Calculated properties

## Ba4PdO6 in R-3c
r²SCAN shifted to the HSE06 gap results
direct-transition absorption onset at α = 1 × 10⁴ cm⁻¹: 3.27 eV
theoretical E_onset − Eg: 0.38 eV
direct-transition absorption onset at α = 10 × 10⁴ cm⁻¹: 3.67 eV
α_dir(589 nm): 0.00 per μm
limiting efficiency of a 0.5-micrometre-thick solar cell based on the direct absorption spectrum: 2.4 %

## HfTaInAl in P4mm
TM results
ΔEf: -0.18 eV atom⁻¹

## ZnAuO2 in R-3m
r2SCAN results
shear elastic modulus: 41.3 GPa
E-modulus: 114 GPa
Poisson's ratio: 0.37
ρ_calc: 10.1 g/cm^3
bulk modulus (K): 136 GPa
universal anisotropic index: 3.0

## InGaAs (In fraction 0.1875)/InGaP (In fraction 0.5625) heterojunction on a (110) GaAs substrate
HSE06 with spin–orbit coupling results
conduction band lineup (In0.5625Ga0.4375P measured from In0.1875Ga0.8125As): 0.267 eV
valence band lineup (In0.1875Ga0.8125As measured from In0.5625Ga0.4375P): 0.527 eV
theoretical Eg(In0.1875Ga0.8125As): 1.057 eV
theoretical Eg(In0.5625Ga0.4375P): 1.851 eV